Compound; Space group; Method; Magnetic moment [μB/atom]
Sr₂NH; R-3m; DFT-r2SCAN; 0.00